First-principles data

Rb$_{2}$BaPbSb$_{2}$ (Pmc2$_{1}$) was studied in r2SCAN+rVV10, where its field gradient Vzz (Ba) equals 11.3 ×10²¹ V/m², its field gradient's asymmetry (Ba) equals 0.15, its quadrupole coupling size (Ba) equals 64.6 MHz, its highest NQR line (Ba) equals 32.4 MHz, its field gradient Vzz (Pb) equals -21.4 ×10²¹ V/m² and its field gradient's asymmetry (Pb) equals 0.10.
Within PET-OMat-S (machine-learned potential), TiIr2 (Cmmm) is found to have a volume of 14.8 Å³ per atom.
Within r²SCAN, Ti$_{3}$In$_{2}$C$_{2}$ (P$\bar{3}$m1) is found to have a net moment of 0.00 μB per atom.
HfAuZn$_{2}$ (F$\bar{4}$3m) was studied in r²SCAN, where its states at the Fermi level per eV per atom of its element (Hf 5d) equals 0.59, its states at the Fermi level per eV per atom of its element (Au 5d) equals 0.092 and its states at the Fermi level per eV per atom of its element (Zn 3d) equals 0.008.